SrCdO2 in P4/mmm, no. 123
functional: vdW-DF2
atomic volume: 16.5 A^3/atom